First-principles data

Crystal; Space group; System; Functional; Bulk modulus [GPa]
layered alpha-lithium aluminate; -; -; PBEsol; 148
Ti5Cr; Cmmm; -; r2SCAN; 105
La3In3Al2; #63; -; r2SCAN; 59
Sc2AlGaN4; #6; 1 + 1 superlattice; r2SCAN; 163